HgCd2MgO4 [#65] by HSE06 (remark: doubtful: the cell and its end members may not have kept one structure) => mixing enthalpy with respect to Cmmm MgCd3O4 and Cmmm MgHg3O4 -6.258 meV/atom
Sn3CuSc3 [#12] by r2SCAN => bulk modulus B 79.8 GPa
Mo2Mn [I4/mmm] by OFR2 (remark: not the ground state) => net magnetic moment μ 0.46 μB per atom
NbTiO4 [#109] by PBEsol+U => static εr 115.0
ZnSb2O3Cl2 [#62] by r²SCAN+rVV10 => electric field gradient (EFG) Vzz at zinc nuclei 4.61 ×10²¹ V/m², EFG asymmetry parameter η at the Zn site 0.56, magnitude of the Zn quadrupole coupling constant 13.6 MHz, max. NQR freq. (Zn) 3.87 MHz
Sr2Ge3O8 [#12] by r2SCAN => convex hull distance ΔE_hull 51 meV/atom, atomisation energy per atom 5.23 eV per atom, crystal density 5.27 g/cm3
PdNi3GeSi [P3m1], (11-20) surface, 7.9 Å film by AM05 (remark: doubtful: it includes the strain energy of another functional's geometry) => surface energy per unit area 1.81 J m⁻²
Cu2Fe3Sn(PO4)6 [P1] by r²SCAN+U => formation enthalpy -2.04 eV per atom
IrLi6CsO6 [#166] by HSE06 => computed bandgap energy 1.66 eV
Ti4PbS8 [#166] by r2SCAN => Pb 6s contribution to N(EF) in states per eV per Pb atom 0.013, Pb 6p contribution to N(EF) in states per eV per Pb atom 0.13, Ti 3d contribution to N(EF) in states per eV per Ti atom 1.26, S 3p contribution to N(EF) in states per eV per S atom 0.099
AlNaSe2 [#166] by HSE06+BSE => binding energy of the first direct exciton 0.280 eV, BSE refractive index at 589 nm 2.771
Fe2TbB2 [#139] by r2SCAN => one-dimensional r.m.s. amplitude of vibration of terbium atoms at 298 K 0.067 Å, one-dimensional r.m.s. amplitude of vibration of iron atoms at 298 K 0.063 Å, one-dimensional r.m.s. amplitude of vibration of boron atoms at 298 K 0.085 Å